r2SCAN with HSE06 band edges run on Mo3Mn on amorphous Al2O3 (remark: a learned potential made the glass; doubtful) finished: p-type Schottky barrier = 4.50 eV
r2SCAN with hybrid band edges run on amorphous Ta0.8La0.2O2.3 deposited on 4H-SiC (remark: a learned potential made the glass) finished: VBO (barrier for holes from 4H-SiC into Ta0.8La0.2O2.3) = 2.09 eV
r2SCAN with hybrid band edges run on amorphous Al0.8B0.2O0.91N0.39 deposited on GaN (remark: a learned potential made the glass) finished: VBO (barrier for holes from GaN into Al0.8B0.2O0.91N0.39) = 0.300 eV
r2SCAN with HSE06 band edges run on largely disordered AuSr electrode on amorphous HfSiO4 (remark: a learned potential made the glass; doubtful) finished: p-type Schottky barrier = 5.133 eV
r2SCAN with HSE06 band edges run on RuSc electrode on amorphous ZrO2 (remark: a learned potential made the glass; doubtful) finished: p-type Schottky barrier = 4.184 eV